First-principles data

- CuAc4LiO8 (Cmmm): r2SCAN meta-GGA ΔE_f -2.9 eV atom⁻¹